{"formula": "orthorhombic Li₄Na₂AsSb", "sg": "Pmm2, #25", "xc": "PET-MAD-S 1.6 (machine-learned potential)", "lowest zone-center optical phonon frequency (negative if imaginary) [1/cm]": 85.40}
{"formula": "RbNbO(P2O7)", "sg": "P21/c", "xc": "r²SCAN shifted to the HSE06 gap", "nb(589 nm)": 1.66, "refractive index at 589 nm in a direction 11° from the a axis": 1.68, "refractive index n for 589 nm light polarised at 12° to the c axis": 1.71}
{"formula": "monoclinic HfPN₃", "sg": "C2/c, #15", "xc": "hybrid DFT (HSE06)", "high-frequency dielectric constant": 5.84, "refractive index": 2.42, "double refraction": 0.135, "R (below Eg)": 0.172, "electronic polarizability volume [Å³ per formula unit]": 7.97}
{"formula": "ZnNiO2", "sg": "R-3m", "case": "at 300 K", "xc": "r²SCAN+U", "upper cut-off frequency enclosing 50% of the integrated spectral thermal conductivity κ(ω) for 100 nm grains [1/cm]": 127, "upper cut-off frequency enclosing 90% of the integrated spectral thermal conductivity κ(ω) for 100 nm grains [1/cm]": 289}
{"formula": "rhombohedral AgMg₂Ba", "sg": "R3m, #160", "xc": "DFT (r2SCAN)", "average Bader volume of Ba [Å3]": 35.6, "average Bader volume of Mg [Å3]": 18.6, "average Bader volume of Ag [Å3]": 53.3}
{"formula": "Cs4F3Br", "sg": "Pmmm", "xc": "WC", "theoretical Eg (direct) [eV]": 4.604}
{"formula": "tetragonal Pt₂Pd₉Ni", "sg": "P4/mmm, #123", "xc": "r²SCAN + SOC", "orbital magnetic moment of nickel with spins along c [μB]": 0.099, "Ni orbital magnetic moment (spin quantization axis along a) [μB]": 0.099}
{"formula": "Nb5PdAu4", "sg": "P4/mmm", "xc": "DFT (r2SCAN)", "remark": "metallic, and in good metals electrons carry most of the heat", "B/G ratio": 2.70, "longitudinal wave velocity [km/s]": 4.69, "transverse wave speed cT [km/s]": 2.34, "average elastic wave velocity vm [km/s]": 2.62, "θ_Debye [K]": 303, "minimum lattice thermal conductivity [W/(m·K)]": 0.78}
{"formula": "monoclinic InMn₂KCl₈", "sg": "C2/m, #12", "xc": "r²SCAN+U+rVV10", "magnetic moment [Bohr magnetons per atom]": 0.0}
{"formula": "orthorhombic UHg₃Br₆", "sg": "Pnnm, #58", "xc": "r²SCAN+rVV10", "size of the spin moment per uranium atom with spin-orbit interaction included [μB]": 1.10}
{"formula": "cubic ordered Ba₀.₅Ca₀.₅Pd₂", "sg": "F4̄3m, #216", "xc": "DFT (r2SCAN)", "interband contribution to ε2 at 3 eV": 12, "interband contribution to ε2 at 5 eV": 5.5}
{"formula": "orthorhombic Cu₃PdY₂", "sg": "Fmmm, #69", "xc": "DFT (r2SCAN)", "CIELAB lightness": 77, "a* value": 11, "CIELAB b* (+ yellow, − blue)": 5, "chroma C*": 12}
{"formula": "rhombohedral TaZr₄Sc₃N₈", "sg": "R3̄m, #166", "xc": "DFT (r2SCAN)", "DOS at the Fermi level (SOC included) [per eV per atom]": 0.28, "binding energy per atom relative to free atoms (SOC included) [eV per atom]": 6.97}
{"formula": "Rb2NaAl6F21", "sg": "C2", "case": "interstitial Al", "xc": "r²SCAN with HSE06 band edges", "remark": "By its imaginary polar vibration the perfect crystal would distort at 0 K, and these numbers are for the undistorted form", "no. of unpaired electrons for defect charge +3": 0.00, "no. of unpaired electrons for defect charge +1": 0.00, "no. of unpaired electrons for defect charge 0": 1, "no. of unpaired electrons for defect charge -1": 2}
{"formula": "triclinic ordered BaSe₁.₅S₀.₅", "sg": "P1, #1", "case": "p-type carriers", "xc": "r²SCAN + SOC", "remark": "The undoped crystal's own electrons and holes change the coefficient by 10 μV/K or more up to 10¹⁹ per cm³ at 900 K, and the second set's often at heavier doping and lower temperature too. Those values, of which some even have their sign reversed, hang on the gap, and on giving electrons and holes the same relaxation time. r2SCAN usually makes a gap too narrow. HSE06 gives these bands a gap of 1.67 eV", "maximum PF/τ at 300 K [×10¹⁰ W/(m K² s)]": 7.7, "maximum PF/τ at 600 K [×10¹⁰ W/(m K² s)]": 16, "maximum PF/τ at 900 K [×10¹⁰ W/(m K² s)]": 26}
{"formula": "CdGeN2", "sg": "I-42d", "case": "N on Cd's site, in equilibrium with the phases into which the crystal would decompose", "xc": "r²SCAN with HSE06 band edges", "defect formation energy at the valence band maximum (q = +3) [eV]": 2.60, "defect formation energy at the valence band maximum (q = +2) [eV]": 3.16, "defect formation energy at the valence band maximum (q = 0) [eV]": 5.07, "defect formation energy at the valence band maximum (q = -1) [eV]": 7.24}
{"formula": "monoclinic Cu₃NaF₇", "sg": "C2/c, #15", "xc": "DFT (r2SCAN)", "specific heat capacity at constant volume cV (T = 298 K) [J/(g K)]": 0.679}
{"formula": "tetragonal AlZn₄Ag₃Ba₂", "sg": "P4̄m2, #115", "xc": "DFT (r2SCAN)", "single-crystal elastic constant C11 [GPa]": 80.5, "single-crystal elastic constant C12 [GPa]": 23.4, "single-crystal elastic constant C13 [GPa]": 46.1, "single-crystal elastic constant C33 [GPa]": 61.0, "single-crystal elastic constant C44 [GPa]": 16.8, "single-crystal elastic constant C66 [GPa]": 3.3}
{"formula": "Heusler InAu₂Pr", "xc": "DFT (r2SCAN)", "single-crystal elastic constant C11 [GPa]": 112, "single-crystal elastic constant C12 [GPa]": 79.1, "single-crystal elastic constant C44 [GPa]": 16.7}
{"formula": "tetragonal Sc₂Ba₃O₅Br₂", "sg": "I4/mmm, #139", "xc": "HSE06+D3", "magnetic moment [Bohr magnetons per atom]": 0.0}
{"formula": "Fe", "sg": "Fm-3m", "case": "+1.2% shear strain between [001] and [110]", "xc": "rVV10", "DOS within ~0.2 eV of EF [states/eV per atom]": 1.484, "Fermi-surface average of vF [10⁵ m/s]": 3.790, "DOS spin polarization near EF [%]": 3.38, "highest spin magnetic moment among all atomic sites [μB]": 0.891, "strain-induced change in total energy [meV atom⁻¹]": 7.476, "tangential stress [GPa]": 2.378, "experimental value": "unstrained Fe (γ, Fm-3m): ordered moment 0.7 μB (for Fe, neutron diffraction)"}
{"formula": "monoclinic K₃RbCs₂F₆", "sg": "C2/m, #12", "xc": "r²SCAN shifted to the HSE06 gap", "absorption threshold for vertical transitions at α = 1 μm⁻¹ [eV]": 7.87, "theoretical offset of the absorption onset above the band gap [eV]": 0.17, "absorption threshold for vertical transitions at α = 10 μm⁻¹ [eV]": 8.57, "α_dir(589 nm) [per μm]": 0.00, "limiting efficiency of a 0.5-micrometre-thick solar cell based on the direct absorption spectrum [%]": 0.0}
{"formula": "V2Pd6Cu", "sg": "Fmmm", "xc": "r²SCAN + SOC", "magnetocrystalline anisotropy constant [MJ/m³]": 0.62, "MAE [meV per magnetic atom]": 0.25}
{"formula": "tetragonal B₂CS", "sg": "I4̄2d, #122", "case": "V_C defect, in the growth that favours it most", "xc": "r²SCAN with HSE06 band edges", "remark": "further charges may be stable", "defect formation energy at the valence band maximum (q = +2) [eV]": 2.98, "defect formation energy at the valence band maximum (q = +1) [eV]": 4.13, "defect formation energy at the valence band maximum (q = 0) [eV]": 5.05, "defect formation energy at the valence band maximum (q = -1) [eV]": 6.90, "defect formation energy at the valence band maximum (q = -2) [eV]": 9.12}
{"formula": "rhombohedral Bi₂O₃ (bismuth trioxide)", "sg": "R3̄c, #167", "xc": "DFT (r2SCAN)", "remark": "elastically unstable", "single-crystal elastic constant C11 [GPa]": 93.5, "single-crystal elastic constant C12 [GPa]": 112, "single-crystal elastic constant C13 [GPa]": 28.9, "single-crystal elastic constant C33 [GPa]": 90.9, "single-crystal elastic constant C44 [GPa]": 24.6, "single-crystal elastic constant C14 [GPa]": 9.2}
{"formula": "orthorhombic InAg₂PdSr", "sg": "Imm2, #44", "xc": "DFT (r2SCAN)", "Sr 4d projected DOS at the Fermi level (states/eV per Sr atom)": 0.45, "Pd 4d projected DOS at the Fermi level (states/eV per Pd atom)": 0.22, "Ag 4d projected DOS at the Fermi level (states/eV per Ag atom)": 0.054, "In 5s projected DOS at the Fermi level (states/eV per In atom)": 0.098, "In 5p projected DOS at the Fermi level (states/eV per In atom)": 0.76}
{"formula": "Rb3CoH6", "sg": "Fm-3m", "case": "(110) surface, 11.9 Å film", "xc": "hybrid DFT (HSE06)", "surface formation energy [J m-2]": 0.3}
{"formula": "rhombohedral Y₅Ce₃N₈", "sg": "R3̄m, #166", "xc": "DFT (r2SCAN)", "minimum Y–N interatomic distance [Å]": 2.46, "minimum Ce–N interatomic distance [Å]": 2.49}
{"formula": "orthorhombic Pt₃Al₃Co₂Rh₄", "sg": "Cmmm, #65", "case": "1 + 1 superlattice", "xc": "DFT (r2SCAN)", "magnetic moment [Bohr magnetons per atom]": 0.4}
{"formula": "cubic AuNi₄Mn", "sg": "F4̄3m, #216", "xc": "DFT (r2SCAN)", "G [GPa]": 81.6, "E [GPa]": 212, "Poisson ratio (ν)": 0.30, "crystallographic density Dx [g/cm^3]": 10.9, "bulk modulus B [GPa]": 178, "universal anisotropy index (5G_V/GR + KV/KR − 6)": 0.07}
{"formula": "tetragonal ordered Mg₀.₅Hg₀.₅S", "sg": "P4̄m2, #115", "xc": "DFT (PBEsol)", "formation energy [eV per atom]": -0.8}
{"formula": "gamma′-trinickel aluminide", "case": "Pb_Ni defect, 1 in 24", "xc": "DFT (LDA)", "remark": "doubtful: it includes the strain energy of another functional's geometry", "substitution energy [eV]": 1.7}